Calculations on hexagonal TaSi₂ with r2SCAN meta-GGA yield a mean linear thermal expansion at 300 K of 7.2 ppm/K, a mean linear thermal expansion from 300 to 1000 K of 7.9 ppm/K, a fully quasi harmonic thermal expansion at 300 K of 7.4 ppm/K, a mean Gruneisen parameter at 300 K of 1.63, a thermal pressure at 300 K of 4.1 MPa/K and a zero point swelling of 0.46 % of volume. In the lab, it shows a linear thermal expansion coefficient of 8.8 10⁻⁶/K (298 K).